DFT results

hexagonal MoTeSe [P6₃mc]; r²SCAN+rVV10; volume of the unit cell (Z = 2): 137.8 Å³; volume per atom: 22.97 Å³
rhombohedral Mg₄ZnS₂Te₃ [R3m]; r²SCAN+rVV10; volume of the conventional unit cell (hexagonal axes): 831.8 Å³; number of atoms in the cell: 30
hexagonal MoN [P6₃/mmc]; DFT-PBEsol; volume of the unit cell: 78.48 Å³; number of formula units Z: 4
orthorhombic HfV₅Mo₆ [Immm]; DFT-r2SCAN; cell volume V (Z = 2): 357.6 Å³; volume per atom: 14.90 Å³
BeCdSe2 [Pmn21]; DFT-r2SCAN; volume of the unit cell (8 atoms): 178.2 Å³
tetragonal SrSc₄Ga₅ [P4/mmm]; BEEF-vdW; unit cell volume: 207.5 Å³; number of formula units Z: 1
rhombohedral Sr₂TiO₃(TeO₃) [R3]; DFT-r2SCAN; unit cell volume (hexagonal axes, 30 atoms): 433.5 Å³
SnO2 [Pnma]; rigid-ion Morse (force field); unit cell volume (24 atoms): 325.6 Å³
monoclinic Cs₄BiSbO₅ [Cm]; optB88-vdW; volume of the unit cell: 607.0 Å³; number of atoms in the cell: 22
orthorhombic CsInBr₂ [Amm2]; DFT-r2SCAN; unit cell volume: 305.6 Å³; number of formula units Z: 2; volume per atom: 38.20 Å³
tetragonal MnFe₄SiB₂ [I4/mcm]; DFT-r2SCAN; conventional cell volume (32 atoms): 315.8 Å³; volume per atom: 9.870 Å³
trigonal Al₄GaP₇N₁₂ [P3m1]; DFT-r2SCAN; cell volume: 263.0 Å³; number of formula units Z: 1
L21 Rh₂MnSb; DFT-r2SCAN; unit cell volume (16 atoms): 247.8 Å³; volume per atom: 15.49 Å³
tetragonal Hf₂TaPt₃Sn₃ [I4̄m2]; DFT-PBE; volume of the unit cell: 385.0 Å³; number of formula units Z: 2
hexagonal YIrAl [P6̄2m]; vdW-DF-C09; unit-cell volume (Z = 3): 169.6 Å³; volume per atom: 18.84 Å³
tetragonal Ni₂AuGa [P4/mmm]; SCAN; unit cell volume (Z = 1): 50.52 Å³
orthorhombic HfZr₂Pt₃Al₃ [Amm2]; PET-MAD-S 1.6 (machine-learned potential) (remark: doubtful: it relaxed to a cell whose proportions differ from the given one's by over 8%); unit-cell volume: 318.3 Å³; number of formula units Z: 2
monoclinic GaAl₂N₂As [Cm]; DFT-PBEsol; cell volume: 337.0 Å³; number of atoms in the cell: 24
Hg2SeTe [R3m]; DFT-r2SCAN; volume of the unit cell (hexagonal axes): 391.4 Å³; number of atoms in the cell: 12
hexagonal NdCuSi [P6₃/mmc]; MACE-MPA-0 (machine-learned potential); cell volume V: 122.2 Å³; number of formula units Z: 2
CaZn5 [P6/mmm]; DFT-PBE; unit cell volume (6 atoms): 107.2 Å³
cubic YbB₁₂ [Fm3̄m]; DFT-r2SCAN; unit cell volume: 416.0 Å³; number of atoms in the cell: 52; volume per atom: 8.000 Å³
monoclinic Zr₄S₅TeSe₂ [Cm]; PET-MAD-S 1.6 (machine-learned potential); conventional cell volume: 612.0 Å³; number of atoms in the cell: 24
tetragonal ZrPt₂In [P4₂/mmc]; r²SCAN+SOC; cell volume V: 294.5 Å³; number of formula units Z: 4; volume per atom: 18.40 Å³
orthorhombic Mg₂PtPd₃ [Cmmm]; DFT-r2SCAN; volume of the conventional unit cell: 185.1 Å³; number of atoms in the cell: 12; volume per atom: 15.43 Å³
tetragonal Fe₃Zn [I4/mmm]; optPBE-vdW; volume of the unit cell (8 atoms): 97.51 Å³; volume per atom: 12.19 Å³
triclinic NaLiCdSiS₂Se₂ [P1]; DFT-PBEsol; conventional cell volume (8 atoms): 187.6 Å³; volume per atom: 23.45 Å³
orthorhombic Ta₄CoCuAl₄ [Amm2]; DFT-r2SCAN; cell volume V: 305.6 Å³; number of atoms in the cell: 20
rhombohedral HgIn [R3̄m]; MACE-MPA-0 (machine-learned potential); volume of the unit cell (hexagonal axes, 6 atoms): 162.7 Å³; volume per atom: 27.11 Å³
orthorhombic W₄Re [Fmmm]; DFT-r2SCAN; unit cell volume (Z = 4): 313.2 Å³
tetragonal CrFe₂GaC [P4/mmm]; DFT-PBEsol; conventional cell volume (5 atoms): 52.64 Å³; volume per atom: 10.53 Å³
cubic Ga₃AlP₄ [P4̄3m]; SevenNet-0+D3(BJ) (machine-learned potential); cell volume: 161.4 Å³; number of formula units Z: 1